Calculated properties

HfPtCu4 (F-43m) / PET-OMat-S (machine-learned potential) / polycrystalline longitudinal sound velocity: 4.383 km s⁻¹ / transverse sound velocity vt of the polycrystalline aggregate: 2.217 km s⁻¹ / Debye temperature from elastic constants: 310.6 K
aluminum indium antimonide AlIn5Sb6 (P31m) / DFT-r2SCAN / polycrystalline longitudinal sound velocity: 3.794 km s⁻¹ / transverse sound velocity vt of the polycrystalline aggregate: 2.105 km s⁻¹ / Debye temperature from elastic constants: 215.1 K
copper niobium oxide CuNb2O6 (P-1) / DFT-r2SCAN (remark: not the ground state) / polycrystalline longitudinal sound velocity: 5.932 km s⁻¹ / transverse sound velocity vt of the polycrystalline aggregate: 3.206 km s⁻¹ / Debye temperature from elastic constants: 460.2 K
SrMnPb (P4/nmm) / DFT-PBEsol (remark: not the ground state) / polycrystalline longitudinal sound velocity: 3.094 km s⁻¹ / transverse sound velocity vt of the polycrystalline aggregate: 1.767 km s⁻¹ / Debye temperature from elastic constants: 192.9 K
intermetallic RuCo2Ag (P3m1) / DFT-PBEsol / polycrystalline longitudinal sound velocity: 5.474 km s⁻¹ / transverse sound velocity vt of the polycrystalline aggregate: 2.774 km s⁻¹ / Debye temperature from elastic constants: 395.5 K
Gd6GeTe3Se2 (C2/m) / DFT-r2SCAN (remark: not the ground state) / polycrystalline longitudinal sound velocity: 3.842 km s⁻¹ / transverse sound velocity vt of the polycrystalline aggregate: 2.173 km s⁻¹ / Debye temperature from elastic constants: 237.5 K
Ba2CdSeO6 (Fm-3m) / MACE-MPA-0 (machine-learned potential) / polycrystalline longitudinal sound velocity: 4.945 km s⁻¹ / transverse sound velocity vt of the polycrystalline aggregate: 2.760 km s⁻¹ / Debye temperature from elastic constants: 376.6 K